| compound | space group | system | functional | remark | result |
|---|---|---|---|---|---|
| diamond cubic silicon | - | C_i-As_Si associate | r²SCAN | at or just beyond a band edge in HSE06 | (2+/+) CTL above the VBM -0.26 eV |
| B4N2PAs | P3m1 | - | revTPSS | doubtful: it includes the strain energy of another functional's geometry | ΔEf -0.01 eV/atom |
| PdF2-type magnesium fluoride | - | P_F | the study of a defect (r2SCAN, along one configuration coordinate) | - | full width at half maximum of the defect emission at 300 K 1.09 eV; HR factor of the defect 104.2 |
| Bi2RbCs2 | C2/c, monoclinic | - | r2SCAN+rVV10 | - | cell volume per atom 49.1 A^3/atom |
| Ga2RhSc3 | P4/mmm, tetragonal | - | r²SCAN | - | electric field gradient Vzz at Rh -2.08 ×10²¹ V/m²; EFG asymmetry (Rh) 0.00; electric field gradient Vzz at Ga -0.45 ×10²¹ V/m²; EFG asymmetry (Ga) 0.00; magnitude of the Ga quadrupole coupling constant 1.88 MHz; highest zero-field quadrupole resonance frequency of the Ga nuclei 0.939 MHz |
| Zr3K2OF12 | R-3m, rhombohedral | - | r²SCAN | - | ⟨q_Bader⟩(K) 0.92 e; ⟨q_Bader⟩(Zr) 2.86 e; ⟨q_Bader⟩(O) -1.28 e; ⟨q_Bader⟩(F) -0.76 e |
| (1 1 0)-oriented WVO4 surface | Cmmm, orthorhombic | outermost layer half a layer of V, subsurface O | r²SCAN | - | local magnetic moment of the topmost V atoms 1.22 Bohr magnetons |
| Al3GaAs3Sb | P3m1, trigonal | +1.2% (0001) biaxial strain | HSE | - | lattice strain perpendicular to the (0001) planes -0.499 % |
| PuCo2CsCl8 | R32, rhombohedral | - | r2SCAN+U | - | absolute local spin moment on Co including SOC 2.55 Bohr magnetons; absolute local spin moment on Pu including SOC 4.58 Bohr magnetons; net spin magnetic moment including spin–orbit interaction 1.12 μB per formula unit |
| FeMn2V3 | P4/mmm, tetragonal | - | GGA-PBEsol | - | electronic DOS in a window of about ±0.2 eV centered on the Fermi energy 0.814 states/eV per atom; electron spin polarization in an energy window around EF 36.60 %; Hill shear modulus 111.7 GPa; VRH-averaged elastic modulus E 293.0 GPa; elastic constant C11 450.4 GPa; elastic constant C12 164.7 GPa |
| Bi2Se2IBr | P3m1, trigonal | - | r2SCAN+rVV10 | - | formation energy relative to the convex hull 10 meV atom⁻¹; cohesive energy 2.79 eV/atom; mass density 6.54 g/cm^3; formation energy E_f calculated with spin–orbit coupling (SOC) -0.459 eV/atom |
| ZrHf | Pmma, orthorhombic | - | r²SCAN | - | shear modulus G 52 GPa; modulus of elasticity 132 GPa |